Computed values

Formula	Symmetry	Method	Remark	Result
CsDyZnTe3	Cmcm, No. 63	PBE+D3	-	unit-cell volume 838.6 Å³; number of atoms in the cell 24
Nb2S5	Pmmn, No. 59	LDA	-	cell volume 343.1 Å³; number of formula units Z 2
MnCo2Al3	I4/mmm, No. 139	r²SCAN	doubtful	volume of the conventional unit cell 290.7 Å³; number of atoms in the cell 24; volume per atom 12.11 Å³
MgZn3S2Te2	R3m	HSE	-	cell volume (hexagonal axes) 603.3 Å³; number of formula units Z 3
SrMgAuSi2	I-4m2, No. 119	r2SCAN-L	-	unit cell volume (10 atoms) 205.2 Å³
VNi2Ir8	C2/m, No. 12	r²SCAN	-	volume of the unit cell (22 atoms) 296.8 Å³
TaNb2N3	Amm2, No. 38	MACE-MPA-0 (machine-learned potential)	-	cell volume V (24 atoms) 260.5 Å³; volume per atom 10.85 Å³
CBi2	P-3, No. 147	r2SCAN+rVV10	-	cell volume V 1914 Å³; number of atoms in the cell 72